Formula & Space group & Theory & Bulk resistivity times mean free path along the axis where the product is largest [×10⁻¹⁶ Ω m²] \\
\hline
Au2CuIn & #119 & DFT-r2SCAN & 10.9 \\